MACE-MPA-0 (machine-learned potential) predicts that Au3Cu3Sn2 [Pmm2] has a conventional cell volume (Z = 1) of 142.1 Å³. r2SCAN+rVV10 predicts that Cs3NbCl8 [P63mc] has a cell volume (24 atoms) of 776.6 Å³. r2SCAN+rVV10 predicts that As2Se3 (arsenic triselenide) [C2/m] has a cell volume of 483.6 Å³, a number of formula units Z of 4 and a volume per atom of 24.18 Å³. r2SCAN gives TaCu2 [Fd-3m] a conventional cell volume of 324.2 Å³ and a number of atoms in the cell of 24. MS-B86bl predicts that A15 Nb3In has a cell volume V (Z = 2) of 148.5 Å³. PBEsol gives Cs2SrFeO6 [Fm-3m] (remark: not the ground state; doubtful) a volume of the unit cell (40 atoms) of 654.6 Å³. PBE gives ZnB2ZrO6 [R-3] a unit cell volume (hexagonal axes) of 307.8 Å³ and a number of atoms in the cell of 30. r2SCAN predicts that SrSnS3 [R-3c] has a unit cell volume (hexagonal axes, 30 atoms) of 724.8 Å³. PBEsol predicts that WP2 (tungsten diphosphide) [P-6m2] has a volume of the conventional unit cell of 48.49 Å³ and a number of formula units Z of 1. r2SCAN+U gives LiTl2CrCl6 [P-3m1] a cell volume of 249.9 Å³ and a number of atoms in the cell of 10. PBEsol predicts that Au2MgZnAs2 [P-4m2] has a unit cell volume of 117.1 Å³ and a number of formula units Z of 1. optB88-vdW gives Nb2WCN2 [Amm2] a unit cell volume of 130.7 Å³ and a number of formula units Z of 2. r2SCAN+rVV10 gives SrMgN [Cmcm] a cell volume of 268.0 Å³ and a number of atoms in the cell of 12. LDA predicts that LaBr2Cl [Cmcm] has a conventional cell volume of 445.3 Å³ and a number of atoms in the cell of 16. r2SCAN+rVV10 predicts that Ac3ThPSe5 [Pmn21] has a volume of the conventional unit cell (20 atoms) of 585.8 Å³. PET-OMat-S (machine-learned potential) predicts that SnPtSe4 [Imma] has a unit cell volume of 634.8 Å³ and a number of formula units Z of 4. r2SCAN+U predicts that MnTiF6 (manganese hexafluorotitanate) [R-3] has a unit cell volume (hexagonal axes) of 335.8 Å³, a number of formula units Z of 3 and a volume per atom of 13.99 Å³. r2SCAN+rVV10 gives AuI2Cl [P21/m] a volume of the unit cell (Z = 2) of 254.0 Å³. r2SCAN gives β-TaRu a cell volume V of 31.52 Å³, a number of formula units Z of 1 and a volume per atom of 15.76 Å³. r2SCAN+rVV10 gives CsNiP [P-1] a unit cell volume (6 atoms) of 179.8 Å³. r2SCAN+U+rVV10 predicts that RbCoFe2Br8 [P1] has a unit cell volume of 371.0 Å³ and a number of formula units Z of 1. rigid-ion Morse (force field) gives MgZn4O5 [I-4] a volume of the unit cell of 234.9 Å³ and a number of atoms in the cell of 20. r2SCAN gives CsLaIr4Ge2Si2 [P4/mmm] a volume of the unit cell of 214.4 Å³ and a number of formula units Z of 1. SevenNet-0 (machine-learned potential) predicts that SnGeO2Se2 [Cmmm] (remark: doubtful: it relaxed to a cell whose proportions differ from the given one's by over 8%) has a cell volume of 217.0 Å³ and a number of atoms in the cell of 12. LDA predicts that AgIn2SnBi [P3m1] has a unit-cell volume (Z = 1) of 131.6 Å³. SevenNet-0 (machine-learned potential) gives Cu2InAlO4 [P2/m] a unit cell volume (8 atoms) of 97.88 Å³. mBEEF gives MgS [P42/mnm] a conventional cell volume of 187.8 Å³, a number of formula units Z of 4 and a volume per atom of 23.47 Å³. RPBE predicts that Ti4Ni2O [Fd-3m] has a conventional cell volume of 1492 Å³ and a number of formula units Z of 16. MACE-MPA-0+D3(BJ) (machine-learned potential) gives Mg2AsCl [P3m1] a volume of the conventional unit cell of 90.97 Å³ and a number of atoms in the cell of 4. revPBE+D3 predicts that In4(P2S6)3 [P21/c] has a conventional cell volume of 1188 Å³ and a number of atoms in the cell of 56. HSE06 predicts that SrMnSnSb [Cmcm] has a unit cell volume (Z = 4) of 471.2 Å³ and a volume per atom of 29.45 Å³. PET-MAD-S 1.6 (machine-learned potential) gives Ti2CPb [C2/m] a cell volume of 126.0 Å³, a number of formula units Z of 2 and a volume per atom of 15.75 Å³.